Simulation summary

1. HfSi/Ge (111) interface: r2SCAN with HSE06 band edges electron barrier 0.273 eV, hole barrier 0.380 eV